Formula, Space group, Functional, Unit cell volume (Z = 2) [Å³]
monoclinic V-Cr-Fe compound V4Cr3Fe, C2, MACE-MPA-0 (machine-learned potential), 197.6